| formula | space group | method | result |
|---|---|---|---|
| InZnHf2 | I4/mmm | r2SCAN | electrons per atom (filled shells, In 5p) 2.7; band centre from the Fermi level (filled shells, In 5p) -2.83 eV |
| MgCoRh2 | P4/mmm | r2SCAN | electrons per atom (filled shells, Co 3d) 7.4; band centre from the Fermi level (filled shells, Co 3d) -3.73 eV; electrons per atom (filled shells, Rh 4d) 8.6; band centre from the Fermi level (filled shells, Rh 4d) -2.64 eV |
| MgYCsSe3 | P21/m | r²SCAN+rVV10 | electrons per atom (filled shells, Cs 5p) 6.0; band centre from the valence band top (filled shells, Cs 5p) -7.80 eV; electrons per atom (filled shells, Y 4d) 1.8; electrons per atom (filled shells, Se 4p) 5.0; band centre from the valence band top (filled shells, Se 4p) -1.51 eV |
| RbRuOsO6 | Imma | r2SCAN | electrons per atom (filled shells, Rb 4p) 6.0; band centre from the Fermi level (filled shells, Rb 4p) -10.36 eV; electrons per atom (filled shells, Ru 4d) 5.6; band centre from the Fermi level (filled shells, Ru 4d) -4.41 eV; electrons per atom (filled shells, Os 5d) 5.0; band centre from the Fermi level (filled shells, Os 5d) -5.66 eV |
| CaLaYAg | P4mm | r2SCAN | electrons per atom (filled shells, La 5d) 2.5; band centre from the Fermi level (filled shells, La 5d) -0.86 eV; electrons per atom (filled shells, La 4f) 0.1; band centre from the Fermi level (filled shells, La 4f) -0.61 eV; electrons per atom (filled shells, Y 4d) 2.1; band centre from the Fermi level (filled shells, Y 4d) -1.23 eV |
| BaCo(SeO3)2 | Pnma | r²SCAN+U | electrons per atom (filled shells, O 2p) 5.0; band centre from the valence band top (filled shells, O 2p) -3.08 eV |
| Bi2BaS4 | Cmcm | r²SCAN+rVV10 | electrons per atom (filled shells, Ba 5p) 6.0; band centre from the valence band top (filled shells, Ba 5p) -12.22 eV; electrons per atom (filled shells, Bi 6s) 2.0; band centre from the valence band top (filled shells, Bi 6s) -9.91 eV; electrons per atom (filled shells, Bi 6p) 2.1; electrons per atom (filled shells, S 3p) 4.9 |
| Nb2MnTe6 | C2/m | r²SCAN+rVV10 | electrons per atom (filled shells, Te 5p) 4.2; band centre from the Fermi level (filled shells, Te 5p) -2.86 eV |
| Fe4Mn2GeSi | R-3m | r2SCAN | electrons per atom (filled shells, Mn 3d) 5.8; band centre from the Fermi level (filled shells, Mn 3d) -2.54 eV; electrons per atom (filled shells, Fe 3d) 6.9; band centre from the Fermi level (filled shells, Fe 3d) -2.43 eV; electrons per atom (filled shells, Ge 4s) 1.4; band centre from the Fermi level (filled shells, Ge 4s) -10.18 eV |
| Hg2K3SbO6 | C2/m | r2SCAN | electrons per atom (filled shells, K 3p) 5.9; band centre from the valence band top (filled shells, K 3p) -12.73 eV; electrons per atom (filled shells, Hg 5d) 9.8; band centre from the valence band top (filled shells, Hg 5d) -5.71 eV; electrons per atom (filled shells, Sb 5s) 0.8; band centre from the valence band top (filled shells, Sb 5s) -7.64 eV |
| Ba3Th2HfAs6 | C2/m | r²SCAN+rVV10 | electrons per atom (filled shells, Ba 5p) 6.0; band centre from the valence band top (filled shells, Ba 5p) -13.07 eV; electrons per atom (filled shells, Th 6d) 2.5; electrons per atom (filled shells, Th 5f) 0.5; band centre from the valence band top (filled shells, Th 5f) -1.07 eV; electrons per atom (filled shells, Hf 5d) 2.6 |
| Sn4PtPd2 | C2/m | r2SCAN | electrons per atom (filled shells, Sn 5p) 2.5; band centre from the Fermi level (filled shells, Sn 5p) -3.34 eV |
| Ti3Pd2Al | Cmmm | r2SCAN | electrons per atom (filled shells, Ti 3d) 2.9; band centre from the Fermi level (filled shells, Ti 3d) -1.68 eV; electrons per atom (filled shells, Pd 4d) 9.2; band centre from the Fermi level (filled shells, Pd 4d) -3.82 eV; electrons per atom (filled shells, Al 3p) 2.5; band centre from the Fermi level (filled shells, Al 3p) -2.98 eV |
| Ag8SiTe6 | Pmn21 | r²SCAN+rVV10 | electrons per atom (filled shells, Ag 4d) 9.9; band centre from the valence band top (filled shells, Ag 4d) -4.10 eV; electrons per atom (filled shells, Si 3p) 2.5; electrons per atom (filled shells, Te 5s) 1.8; band centre from the valence band top (filled shells, Te 5s) -11.38 eV; electrons per atom (filled shells, Te 5p) 4.6 |
| ZnAuAg2Ba | Imm2 | r2SCAN | electrons per atom (filled shells, Ba 5p) 6.0; band centre from the Fermi level (filled shells, Ba 5p) -13.95 eV; electrons per atom (filled shells, Ag 4d) 9.9; band centre from the Fermi level (filled shells, Ag 4d) -4.91 eV; electrons per atom (filled shells, Au 5d) 9.8; band centre from the Fermi level (filled shells, Au 5d) -4.61 eV |
| C16H10CuF6N2O2 | P-1 | r²SCAN+rVV10 | electrons per atom (filled shells, N 2p) 3.7; band centre from the valence band top (filled shells, N 2p) -5.40 eV; electrons per atom (filled shells, H 1s) 0.7; band centre from the valence band top (filled shells, H 1s) -6.52 eV; electrons per atom (filled shells, Cu 3d) 9.3; band centre from the valence band top (filled shells, Cu 3d) -2.46 eV |
| IrRhCa2Ge2 | Ibam | r2SCAN | electrons per atom (filled shells, Rh 4d) 8.5; band centre from the Fermi level (filled shells, Rh 4d) -2.95 eV; electrons per atom (filled shells, Ir 5d) 8.2; band centre from the Fermi level (filled shells, Ir 5d) -3.30 eV; electrons per atom (filled shells, Ge 4s) 1.5; band centre from the Fermi level (filled shells, Ge 4s) -9.28 eV |
| CdMg3Cl8 | R-3m | r²SCAN+rVV10 | electrons per atom (filled shells, Cd 4d) 10; band centre from the valence band top (filled shells, Cd 4d) -6.43 eV; electrons per atom (filled shells, Cl 3p) 5.7; band centre from the valence band top (filled shells, Cl 3p) -1.58 eV |
| ScLa3O6 | R-3 | r2SCAN | electrons per atom (filled shells, O 2p) 4.8; band centre from the valence band top (filled shells, O 2p) -1.27 eV |
| Zn4Cu3Pt | Pmma | r2SCAN | electrons per atom (filled shells, Pt 5d) 9.4; band centre from the Fermi level (filled shells, Pt 5d) -3.70 eV; electrons per atom (filled shells, Cu 3d) 9.8; band centre from the Fermi level (filled shells, Cu 3d) -3.33 eV; electrons per atom (filled shells, Zn 3d) 10; band centre from the Fermi level (filled shells, Zn 3d) -7.73 eV |
| GaCa6Ge2 | Immm | r2SCAN | electrons per atom (filled shells, Ge 4p) 4.0; band centre from the Fermi level (filled shells, Ge 4p) -1.65 eV |
| La3CaO4Se3 | Amm2 | r2SCAN | electrons per atom (filled shells, La 5d) 1.3; band centre from the Fermi level (filled shells, La 5d) -2.79 eV; electrons per atom (filled shells, La 4f) 0.2; band centre from the Fermi level (filled shells, La 4f) -2.00 eV; electrons per atom (filled shells, O 2p) 4.8; band centre from the Fermi level (filled shells, O 2p) -2.36 eV |
| AuCsI2Cl2 | P21/c | r²SCAN+rVV10 | electrons per atom (filled shells, Cs 5p) 6.0; band centre from the valence band top (filled shells, Cs 5p) -6.99 eV; electrons per atom (filled shells, Au 5d) 9.3; band centre from the valence band top (filled shells, Au 5d) -4.00 eV; electrons per atom (filled shells, I 5p) 5.3; band centre from the valence band top (filled shells, I 5p) -1.16 eV |
| Mg3[BPO4(OH)3]2·6H2O | P-1 | r²SCAN+rVV10 | electrons per atom (filled shells, O 2p) 5.1; band centre from the valence band top (filled shells, O 2p) -3.12 eV |